Computed values

Q: What does DFT (PBEsol) give for B2PSb in P-4m2?
A: The unit cell volume is 57.95 Å³ and the number of atoms in the cell is 4.

Q: What does DFT (PBEsol) give for Hf2CrSi6 in C222?
A: The unit cell volume is 260.3 Å³ and the number of formula units Z is 2.

Q: What does DFT (PBE) give for FeCl2 (iron(II) chloride) in C222_1?
A: The volume of the unit cell (Z = 16) is 1022 Å³ and the volume per atom is 21.29 Å³.

Task: estimate the PET-MAD-S 1.6+D3(BJ) (machine-learned potential) result for InAl3P4 in R3m.
Answer: volume of the conventional unit cell (hexagonal axes) 515.0 Å³ and number of formula units Z 3

Task: estimate the hybrid DFT (HSE06) result for BaRuP in P4/nmm.
Answer: volume of the conventional unit cell (Z = 2) 162.7 Å³

Task: estimate the DFT (r2SCAN) result for Pt6SnSb in Fm-3m.
Answer: unit cell volume (32 atoms) 527.1 Å³

Q: What does r2SCAN+U give for Ca16SnV15O48 in P-1?
A: The volume of the unit cell is 868.8 Å³ and the number of formula units Z is 1.

Q: What does DFT (r2SCAN) give for LaRh2B2C in I4/mmm?
A: The unit-cell volume is 155.5 Å³, the number of formula units Z is 2 and the volume per atom is 12.96 Å³.

Task: estimate the BEEF-vdW result for La2AsBr2 in C2/m.
Answer: unit-cell volume 345.5 Å³, number of atoms in the cell 10 and volume per atom 34.55 Å³

Q: What does MEAM (force field) give for Fe2CoNi5 in Pmmm?
A: The volume of the conventional unit cell (8 atoms) is 89.97 Å³.

Q: What does DFT (r2SCAN) give for Cu3Ti2TaO8 in C2?
A: The volume of the unit cell is 355.3 Å³ and the number of formula units Z is 2.

Task: estimate the DFT (r2SCAN) result for Pb2MgWO6 (lead magnesium tungstate) in Fm-3m.
Answer: unit cell volume (Z = 4) 507.4 Å³

Task: estimate the DFT (LDA) result for MgMoRh2 in P4/mmm.
Answer: unit-cell volume (4 atoms) 57.03 Å³

Task: estimate the DFT (r2SCAN) result for Ag3AlF8 in C222.
Answer: unit cell volume (24 atoms) 369.2 Å³ and volume per atom 15.38 Å³

Q: What does MS-PBEl give for ZrMoSi2 in P2_1/m?
A: The volume of the unit cell (Z = 2) is 126.9 Å³.

Q: What does DFT (r2SCAN) give for AuGa in Pnma?
A: The volume of the unit cell is 141.9 Å³ and the number of atoms in the cell is 8.